Calculated properties

compound, symmetry, theory, result
aragonite-type SrCO3, -, r²SCAN, unit cell volume 258.2 Å³; number of atoms in the cell 20
corundum-type Ga2O3, -, PET-MAD-S 1.6 (machine-learned potential), volume of the conventional unit cell (hexagonal axes) 289.9 Å³; number of formula units Z 6
cubic NiZnGe, #216, r²SCAN, cell volume V (Z = 4) 174.8 Å³
LiLuSe2, P4/mmm, HSE, cell volume 87.76 Å³; number of formula units Z 1
rock salt ZrN, #225, GGA-PBEsol, cell volume (Z = 4) 94.49 Å³
Li3Ge, Fm-3m, LDA, unit cell volume (Z = 4) 225.2 Å³; volume per atom 14.07 Å³
orthorhombic Li2MnRhF7, #46, PBE+U, unit-cell volume (44 atoms) 585.2 Å³
monoclinic InGa2P3, #12, HSE, volume of the conventional unit cell 533.0 Å³; number of formula units Z 4; volume per atom 22.21 Å³
hexagonal Na2MgPb, #194, r²SCAN, unit cell volume (Z = 2) 227.7 Å³
TiNbSi, P4/mbm, r²SCAN, unit cell volume 190.0 Å³; number of formula units Z 4; volume per atom 15.83 Å³
orthorhombic ThPtAu, #63, r²SCAN, unit cell volume 268.3 Å³; number of atoms in the cell 12; volume per atom 22.36 Å³
rhombohedral Mg3ZnV2O8, #166, MACE-MPA-0 (machine-learned potential), volume of the conventional unit cell (hexagonal axes) 457.9 Å³; number of atoms in the cell 42
hexagonal BaAuP, #187, r²SCAN, volume of the conventional unit cell (3 atoms) 77.37 Å³
PdGe2, Cmce, GGA-PBEsol, unit cell volume (24 atoms) 410.2 Å³
trigonal Ga2InP2Sb, #156, PET-OMAD-S (machine-learned potential), cell volume V (6 atoms) 147.1 Å³; volume per atom 24.51 Å³
tetragonal Nb7Mn, #139, PET-OMat-S (machine-learned potential), cell volume V (16 atoms) 278.0 Å³
orthorhombic Sc2GaAl2N5, #44, PET-OMat-S (machine-learned potential), cell volume V 247.7 Å³; number of atoms in the cell 20
orthorhombic Al5N4P, #44, PET-OMat-S (machine-learned potential), unit cell volume (Z = 2) 242.4 Å³
tetragonal Ti4MoPd3, #123, HSE, cell volume V 124.7 Å³; number of atoms in the cell 8; volume per atom 15.59 Å³
trigonal Mg2Hg2STe3, #156, TPSSh, unit cell volume 259.5 Å³; number of atoms in the cell 8
tetragonal Cd4ZnTe5, #119, HSE, unit cell volume (20 atoms) 680.2 Å³
Ba2BiSbO6, R-3, WC, unit cell volume (hexagonal axes) 477.9 Å³; number of formula units Z 3; volume per atom 15.93 Å³
LiVWCl6, R3, r2SCAN+U, unit cell volume (hexagonal axes) 579.4 Å³; number of formula units Z 3; volume per atom 21.46 Å³
orthorhombic FeCoNi2B2, #42, GGA-PBEsol, unit cell volume 204.1 Å³; number of formula units Z 4; volume per atom 8.505 Å³
orthorhombic Eu2FeSbO7, #74, r2SCAN+U, volume of the unit cell 554.4 Å³; number of formula units Z 4
tetragonal Fe4Ge, #87, GGA-PBEsol, volume of the unit cell 113.2 Å³; number of atoms in the cell 10; volume per atom 11.32 Å³
orthorhombic YMnSi, #62, r²SCAN, volume of the conventional unit cell 230.3 Å³; number of formula units Z 4
monoclinic Sr2RuTaO6, #14, r²SCAN, conventional cell volume (Z = 2) 252.0 Å³
cubic LiYFeH6, #216, r²SCAN, volume of the unit cell 290.5 Å³; number of atoms in the cell 36
LaIn7Se20, Cm, r2SCAN+rVV10, volume of the conventional unit cell 1556 Å³; number of formula units Z 2
trigonal SnP, #164, PET-OMAD-S (machine-learned potential), unit cell volume 98.74 Å³; number of atoms in the cell 4; volume per atom 24.68 Å³
orthorhombic Cu3Bi, #59, GGA-PBEsol, cell volume V 125.6 Å³; number of formula units Z 2